{"formula": "Ge1 Nb2", "sg": "No. 140", "xc": "HSEsol", "unit-cell volume (12 atoms) [Å³]": 198.2}
{"formula": "Al2 Mn1", "sg": "No. 65", "xc": "r²SCAN", "unit-cell volume [Å³]": 171.8, "number of formula units Z": 4}
{"formula": "Ge1 Ni1 Pd1", "sg": "No. 129", "xc": "rev-vdW-DF2", "unit-cell volume [Å³]": 83.30, "number of atoms in the cell": 6}
{"formula": "Pt1 Se2 Zn1", "sg": "No. 12", "xc": "GGA-PBE", "unit-cell volume [Å³]": 173.1, "number of atoms in the cell": 8}
{"formula": "Cd2 Hg1 S2 Se2 Zn1", "sg": "No. 25", "xc": "GGA-PBEsol", "unit-cell volume [Å³]": 199.9, "number of formula units Z": 1, "volume per atom [Å³]": 24.99}
{"formula": "AlB2-type ScB2", "sg": "P6/mmm", "xc": "GGA-PBEsol", "unit-cell volume [Å³]": 29.48, "number of atoms in the cell": 3}
{"formula": "As2 B1 Ga1", "sg": "No. 115", "xc": "r²SCAN", "unit-cell volume (Z = 1) [Å³]": 71.88}
{"formula": "Ga2 O11 Si3 Sn1", "sg": "No. 1", "xc": "r²SCAN+D3(BJ)", "unit-cell volume (Z = 1) [Å³]": 229.3}
{"formula": "C2 Zr3", "sg": "No. 167", "xc": "BLYP", "unit-cell volume (hexagonal axes) [Å³]": 480.4, "number of atoms in the cell": 30}
{"formula": "Co1 Mn1 Sn4", "sg": "No. 97", "xc": "MACE-MPA-0 (machine-learned potential)", "unit-cell volume [Å³]": 234.4, "number of formula units Z": 2}
{"formula": "Pd2 Ta1", "sg": "No. 63", "xc": "DFT-LDA", "unit-cell volume [Å³]": 182.5, "number of atoms in the cell": 12}
{"formula": "Cr1 Fe5 Ni6", "sg": "No. 12", "xc": "PET-OMat-S (machine-learned potential)", "unit-cell volume [Å³]": 268.8, "number of atoms in the cell": 24}
{"formula": "Hg1 Mn2 Ni4 Si1", "sg": "No. 166", "xc": "GGA-PBEsol", "unit-cell volume (hexagonal axes, Z = 3) [Å³]": 291.9}
{"formula": "TiS", "sg": "Cmcm", "xc": "PET-MAD-S 1.6 (machine-learned potential)", "unit-cell volume [Å³]": 119.4, "number of atoms in the cell": 8}
{"formula": "Cu1 H2 K1", "sg": "No. 122", "xc": "MACE-MPA-0 (machine-learned potential)", "unit-cell volume (16 atoms) [Å³]": 226.9}
{"formula": "Ge1 Ni3 Pt3 Si2", "sg": "No. 189", "xc": "r²SCAN", "unit-cell volume [Å³]": 116.2, "number of formula units Z": 1}
{"formula": "Al3 Ni2 Ta1", "sg": "No. 65", "xc": "PET-OMat-S (machine-learned potential)", "unit-cell volume (12 atoms) [Å³]": 166.2}
{"formula": "Ga1 Pr2 Pt6", "sg": "No. 194", "xc": "r²SCAN", "unit-cell volume [Å³]": 357.5, "number of atoms in the cell": 18}
{"formula": "Al2 S4 Zn1", "sg": "No. 121", "xc": "r²SCAN", "unit-cell volume [Å³]": 289.7, "number of formula units Z": 2}
{"formula": "S", "sg": "P3221", "xc": "r²SCAN", "unit-cell volume (3 atoms) [Å³]": 82.68, "volume per atom [Å³]": 27.56}
{"formula": "Al1 H4 Na1", "sg": "No. 174", "xc": "r²SCAN", "unit-cell volume [Å³]": 81.78, "number of atoms in the cell": 6, "volume per atom [Å³]": 13.63}
{"formula": "cubic Laves phase HfCo2", "xc": "PBE0", "unit-cell volume (24 atoms) [Å³]": 357.8}
{"formula": "Ag2 Ge1 La1 Si1", "sg": "No. 107", "xc": "HSE", "unit-cell volume [Å³]": 203.4, "number of formula units Z": 2}
{"formula": "Ag2 Au1 Ba6 O1", "sg": "No. 14", "xc": "r²SCAN", "unit-cell volume (20 atoms) [Å³]": 751.6, "volume per atom [Å³]": 37.58}
{"formula": "Al1 Cu2 Sc4 Zn1", "sg": "No. 166", "xc": "HSE", "unit-cell volume (hexagonal axes) [Å³]": 442.4, "number of formula units Z": 3, "volume per atom [Å³]": 18.43}
{"formula": "Cd1 Hg5 S6", "sg": "No. 157", "xc": "GGA-PBE", "unit-cell volume [Å³]": 321.2, "number of formula units Z": 1}
{"formula": "Co1 Cu1 Mg1 O3", "sg": "No. 11", "xc": "r²SCAN+U", "unit-cell volume (Z = 2) [Å³]": 118.8}
{"formula": "As2 Ga7 N2 P3", "sg": "No. 160", "xc": "PET-OMAD-S (machine-learned potential)", "unit-cell volume (hexagonal axes, 42 atoms) [Å³]": 763.0, "volume per atom [Å³]": 18.17}
{"formula": "Al1 As1 Ga2 S3", "sg": "No. 8", "xc": "GGA-PBEsol", "unit-cell volume (14 atoms) [Å³]": 313.5, "volume per atom [Å³]": 22.40}
{"formula": "Ge2 Pb1 Sn1", "sg": "No. 26", "xc": "HSE", "unit-cell volume (Z = 2) [Å³]": 241.4}
{"formula": "ZrTiCrN3", "sg": "P3m1", "xc": "MACE-MPA-0 (machine-learned potential)", "remark": "not the ground state", "unit-cell volume [Å³]": 59.71, "number of formula units Z": 1}
{"formula": "La1 Nb1 O8 Si2", "sg": "No. 82", "xc": "r²SCAN", "unit-cell volume [Å³]": 256.5, "number of formula units Z": 2, "volume per atom [Å³]": 10.69}